Computed values

| Crystal | Symmetry | Functional | Unit cell volume (Z = 2) [Å³] |
|---|---|---|---|
| Ta2WOs3 | P63/mmc | DFT-r2SCAN | 193.4 |